1. VFeRu2 (space group Fm-3m): r²SCAN absorption of a small sphere in water (400 to 700 nm) 6.5 μm²/μm³, absorption of a small sphere in water (700 to 1350 nm) 2.4 μm²/μm³
2. Sc₃YP₄ (space group Cmmm): r²SCAN absorption of a small sphere in water (400 to 700 nm) 13 μm²/μm³, absorption of a small sphere in water (700 to 1350 nm) 4.0 μm²/μm³
3. Pt₄GeSi (space group P4/mmm): r²SCAN absorption of a small sphere in water (400 to 700 nm) 20 μm²/μm³, absorption of a small sphere in water (700 to 1350 nm) 4.7 μm²/μm³
4. Sr3In2Sn3 (space group Cmcm): r²SCAN absorption of a small sphere in water (400 to 700 nm) 13 μm²/μm³, absorption of a small sphere in water (700 to 1350 nm) 5.0 μm²/μm³
5. Al₂ZrSc (space group P4/mmm): r²SCAN absorption of a small sphere in water (400 to 700 nm) 15 μm²/μm³, absorption of a small sphere in water (700 to 1350 nm) 6.4 μm²/μm³
6. La2Ag2Sn3 (space group Cmcm): r²SCAN absorption of a small sphere in water (400 to 700 nm) 13 μm²/μm³, absorption of a small sphere in water (700 to 1350 nm) 4.9 μm²/μm³
7. Ca5Mg2Al (space group Pbam): r²SCAN absorption of a small sphere in water (400 to 700 nm) 46 μm²/μm³, absorption of a small sphere in water (700 to 1350 nm) 5.1 μm²/μm³
8. CaBe2Ge2-type Ni₂SmAs₂: r²SCAN absorption of a small sphere in water (400 to 700 nm) 16 μm²/μm³, absorption of a small sphere in water (700 to 1350 nm) 7.0 μm²/μm³